HSE06 hybrid DFT run on Mn3SiC in I4/mcm, tetragonal finished: magnetic moment per formula unit = 8.41 μB
r2SCAN+rVV10 run on CrB-type ZrNi finished: total spin moment per formula unit = 0.00 μB
r2SCAN meta-GGA run on Sc4Ir7Si6 in Im-3m, cubic finished: net magnetic moment = 0.00 μB per formula unit
HSE06+D3 run on LaBiS3 in Cmcm, orthorhombic finished: net magnetic moment per formula unit = 0.00 μB
r2SCAN+rVV10 run on Li2CuSb in F-43m, cubic finished: net moment = 0.00 μB/formula unit
r2SCAN meta-GGA run on Li2LuCuCl6 in P-31c finished: net magnetic moment per formula unit = 0.00 μB
r2SCAN meta-GGA run on MoSn2 in I4/mcm, tetragonal finished: total magnetic moment = 0.00 μB/formula unit
r2SCAN+rVV10 run on Tl3NpSe4 in C2/c, monoclinic finished: net moment = 3.00 μB per formula unit
r2SCAN+U+rVV10 run on FeCrO4Br in Imm2, orthorhombic finished: magnetic moment = 0.00 μB per formula unit
r2SCAN+rVV10 run on CsAu4 in P63/mmc, hexagonal finished: total magnetic moment per formula unit = 0.00 μB
r2SCAN meta-GGA run on CoPd3Fe3 in R3m, rhombohedral (remark: another spin order may be lower) finished: magnetic moment = 12.00 μB per formula unit
r2SCAN meta-GGA run on Zn2GeAs4 in Pnma, orthorhombic finished: magnetic moment = 0.00 μB per formula unit
r2SCAN meta-GGA run on MnAgIn2Te4 in I-42m, tetragonal (remark: another spin order may be lower) finished: net moment = 4.20 μB per formula unit
r2SCAN meta-GGA run on LiZn3Ga in P21/m, monoclinic finished: net moment = 0.00 μB per formula unit
rev-vdW-DF2 run on L12 Ni3Fe in Pm-3m, cubic finished: magnetic moment = 4.62 μB/formula unit
r2SCAN meta-GGA run on Li5Zn4Pb in I41/a finished: total spin moment per formula unit = 0.00 μB